{"compound": "orthorhombic La5Ge3N9", "space_group": "Aea2", "method": "r²SCAN", "electrons per atom (filled shells, La 5d)": 1.3, "band centre from the valence band top (filled shells, La 5d) [eV]": -2.19, "electrons per atom (filled shells, La 4f)": 0.2, "band centre from the valence band top (filled shells, La 4f) [eV]": -1.32, "electrons per atom (filled shells, Ge 4s)": 0.8, "band centre from the valence band top (filled shells, Ge 4s) [eV]": -9.66}